{"formula": "Ta4CoFe3", "sg": "P4/mmm, no. 123", "xc": "DFT-PBEsol", "unit cell volume [Å³]": 111.3, "number of formula units Z": 1}
{"formula": "CaSi3Ge", "sg": "Fmm2, no. 42", "xc": "DFT (r2SCAN)", "remark": "doubtful: it relaxed to a cell whose proportions differ from the given one's by over 8%", "unit cell volume (20 atoms) [Å³]": 384.6}
{"formula": "SrNiAuAg", "sg": "R3m", "xc": "DFT-PBEsol", "unit cell volume (hexagonal axes) [Å³]": 264.2, "number of atoms in the cell": 12}
{"formula": "LuBiO4", "sg": "P2/c", "xc": "SevenNet-l3i5 (machine-learned potential)", "remark": "doubtful", "unit cell volume [Å³]": 154.7, "number of atoms in the cell": 12}
{"formula": "Cd2Zn3S3Se2", "sg": "R3m, no. 160", "xc": "DFT-PBEsol", "unit cell volume (hexagonal axes) [Å³]": 680.1, "number of formula units Z": 3}
{"formula": "LiNaZnS2", "sg": "C2/c, no. 15", "xc": "hybrid DFT (HSE06)", "unit cell volume (Z = 4) [Å³]": 440.4}
{"formula": "SrNi9As2P3", "sg": "P6_3/mmc, no. 194", "xc": "DFT-PBE", "unit cell volume (30 atoms) [Å³]": 414.9}
{"formula": "CuGa4", "sg": "P3_121, no. 152", "xc": "DFT (r2SCAN)", "unit cell volume [Å³]": 250.1, "number of atoms in the cell": 15}